Calculated properties

compound & symmetry & method & E(VB) − E(VB−1) [eV] \\
\hline
C$_{12}$H$_{25}$NO$_{13}$ & P1, triclinic & r2SCAN+rVV10 & 0.24 \\
YNaFr$_2$Cl$_6$ & Fm$\bar{3}$m, cubic & r2SCAN+rVV10 & 0.00 \\
Cs$_2$GeP$_2$ & Ibam, orthorhombic & r2SCAN+rVV10 & 0.43 \\
AcTl$_5$Se$_4$ & C2/m, monoclinic & r2SCAN+rVV10 & 0.27 \\
SrCaZnN2 & I4mm & r²SCAN & 0.00 \\
BaZrCl6 & C2/c & r2SCAN+rVV10 & 0.00 \\
ErCl$_3$O$_{12}$ & P6$_3$/m, hexagonal & r²SCAN & 0.00 \\
Ca$_3$PI$_3$ & I4$_1$32, cubic & r2SCAN+rVV10 & 0.00 \\